DFT results

| Formula | Space group | Theory | Remark | Result |
|---|---|---|---|---|
| CaNi2P2 | I4/mmm | r²SCAN | - | cell volume (10 atoms) 140.9 Å³; volume per atom 14.09 Å³ |
| trigonal ordered In₀.₂₅Ga₀.₇₅Se | No. 156 | LDA | - | cell volume 196.0 Å³; number of atoms in the cell 8; volume per atom 24.50 Å³ |
| LuMn2Sn2 | I4/mmm | GGA-PBEsol | not the ground state | cell volume 201.7 Å³; number of atoms in the cell 10; volume per atom 20.17 Å³ |
| RhO2 | Pa-3 | r²SCAN | - | cell volume 113.5 Å³; number of atoms in the cell 12; volume per atom 9.460 Å³ |